With r2SCAN, we obtain for AlScN2 (R-3m) a unit cell volume (hexagonal axes) of 271.0 Å³ and a number of formula units Z of 6.

Calculations on ordered Ga0.5Al0.5Cl2 (Pnna) with r2SCAN yield a cell volume V of 665.5 Å³ and a number of atoms in the cell of 24.

Calculations on In4GaAlAs6 (P3m1) with r2SCAN yield a volume of the unit cell (12 atoms) of 318.8 Å³.

Calculations on MoVS4 (Pm) with SCAN+rVV10 yield a unit cell volume of 104.7 Å³ and a number of atoms in the cell of 6.

With PBEsol, we obtain for InAg4Sc5 (P4/mmm) a cell volume (Z = 1) of 197.9 Å³.

Calculations on Al2Sr3Ge4 (C2/m) with r2SCAN yield a volume of the unit cell of 442.3 Å³ and a number of formula units Z of 2.

With SevenNet-l3i5 (machine-learned potential), we obtain for Co3YB2 (P6/mmm) a conventional cell volume (Z = 1) of 65.70 Å³.

Calculations on Tl6SI4 (P4/mnc) with LDA yield a volume of the unit cell (22 atoms) of 730.0 Å³.

Calculations on Be2Ge (Fm-3m) with PBE yield a unit-cell volume of 156.9 Å³ and a number of atoms in the cell of 12.

With r2SCAN, we obtain for Au3Rh3Sc2 (P4mm) a conventional cell volume (Z = 1) of 129.6 Å³.

Calculations on Cd5Hg2Te7 (R3m) with HSE06 yield a volume of the unit cell (hexagonal axes) of 1484 Å³ and a number of formula units Z of 3.

Calculations on Bi2Te2S (C2/m) with rev-vdW-DF2 yield a volume of the conventional unit cell of 316.8 Å³, a number of formula units Z of 2 and a volume per atom of 31.68 Å³.